First-principles data

formula	symmetry	theory	result
SrPtO3	Cmcm	DFT (PBEsol)	volume of the conventional unit cell (Z = 4) 245.3 Å³
KHSe	R3m	r²SCAN+rVV10	cell volume V (hexagonal axes, Z = 3) 223.9 Å³
Ca2Zn3	Immm	MACE-MPA-0 (machine-learned potential)	volume of the conventional unit cell (Z = 2) 231.0 Å³
CuMo2Br3Cl4	P21/m	DFT (r2SCAN)	unit cell volume 574.0 Å³; number of atoms in the cell 20
PbCd2HgSe4	Aem2	DFT (PBEsol)	cell volume V (Z = 4) 987.9 Å³
InGa2Al3P6	Pm	DFT (PBEsol)	volume of the unit cell (12 atoms) 253.2 Å³
LiSrP	P4/nmm	DFT (PBEsol)	unit cell volume (Z = 2) 127.8 Å³
Li7SbSe2	I4/mmm	DFT (r2SCAN)	cell volume (20 atoms) 357.8 Å³; volume per atom 17.89 Å³
CuNbO3	R-3	DFT (PBEsol)	unit cell volume (hexagonal axes) 333.7 Å³; number of atoms in the cell 30
cubic antiperovskite Ni3ZnN	-	PBE+rVV10L	unit-cell volume (Z = 1) 52.90 Å³
CTe2	P42/mnm	optB88-vdW	unit cell volume 221.8 Å³; number of atoms in the cell 6; volume per atom 36.96 Å³
LaPd5	P6/mmm	DFT (PBEsol)	volume of the unit cell (Z = 1) 107.8 Å³
HfSn4S6Se4	P3m1	r²SCAN+D3(BJ)	unit cell volume (Z = 1) 360.8 Å³; volume per atom 24.06 Å³
Ba2Ir4In3Ga	P-4m2	TM	unit cell volume 223.6 Å³; number of atoms in the cell 10; volume per atom 22.36 Å³
Hf3Ni2Si3	Cmcm	DFT (r2SCAN)	cell volume V 481.9 Å³; number of formula units Z 4; volume per atom 15.06 Å³
K2Li2AsBr	R3m	DFT (LDA)	unit cell volume (hexagonal axes) 548.6 Å³; number of formula units Z 3
Ta19C20	I4/m	DFT (r2SCAN)	conventional cell volume (78 atoms) 883.7 Å³
ZnRh2Se4	Fd-3m	DFT (r2SCAN)	volume of the conventional unit cell (Z = 8) 1142 Å³
La3YN4	R-3m	DFT (r2SCAN)	volume of the conventional unit cell (hexagonal axes, Z = 3) 422.9 Å³
SrPbCl4	P4/nmm	rev-vdW-DF2	volume of the conventional unit cell 325.8 Å³; number of formula units Z 2
SnHBr3	P63	rVV10	unit cell volume (10 atoms) 309.0 Å³
Mn2Co	Cmcm	DFT (r2SCAN)	unit cell volume (12 atoms) 150.0 Å³; volume per atom 12.50 Å³
TiP-type MoC	-	DFT (r2SCAN)	conventional cell volume 83.68 Å³; number of atoms in the cell 8
SnSeS	P3m1	DFT (r2SCAN)	unit cell volume 78.21 Å³; number of atoms in the cell 3